First-principles data

monoclinic KNa3Au2P2 [No. 6] / r2SCAN with spin–orbit coupling / r²SCAN energy gap with spin-orbit interaction 0.58 eV
tetragonal YBi(AsO4)2 [No. 119] / r2SCAN with spin–orbit coupling / r²SCAN energy gap with spin-orbit interaction 3.33 eV
CdIn2I2Br2 [C2/m] / r2SCAN with spin–orbit coupling / r²SCAN energy gap with spin-orbit interaction 1.88 eV
FrAsH [C2/m] / r2SCAN with spin–orbit coupling / r²SCAN energy gap with spin-orbit interaction 0.77 eV
cubic Ca4As2Se [No. 227] / r2SCAN with spin–orbit coupling / r²SCAN energy gap with spin-orbit interaction 1.38 eV
orthorhombic Ba2SrWN4 [No. 31] / r2SCAN with spin–orbit coupling / r²SCAN energy gap with spin-orbit interaction 1.76 eV
monoclinic RaBiO3 [No. 12] / r2SCAN with spin–orbit coupling / r²SCAN energy gap with spin-orbit interaction 0.00 eV
tetragonal Li2TlPSe4 [No. 121] / r2SCAN with spin–orbit coupling / r²SCAN energy gap with spin-orbit interaction 1.57 eV
orthorhombic C7H7BrOS [No. 19] / r2SCAN with spin–orbit coupling / r²SCAN energy gap with spin-orbit interaction 3.68 eV